First-principles data

Compound & Space group & Method & Absorption of a small sphere in water (400 to 700 nm) [μm²/μm³] & Absorption of a small sphere in water (700 to 1350 nm) [μm²/μm³] \\
\hline
Pd2CuSn & P4/mmm & r2SCAN & 21 & 5.8 \\
Y2PtIn & P4/mmm & r2SCAN & 18 & 7.0 \\
Y3Al5 & Cmcm & r2SCAN & 17 & 6.3 \\
V2Co2Rh & P4/mbm & r2SCAN & 6.3 & 2.7 \\
BaCaRh2Ge2 & P4mm & r2SCAN+rVV10 & 20 & 7.2 \\
Rh2ZnGa & Pmma & r2SCAN & 17 & 7.7 \\
Ti6SiSb2 & P-62m & r2SCAN & 16 & 3.8 \\
PaRuPH & P4/nmm & r2SCAN & 9.4 & 4.7 \\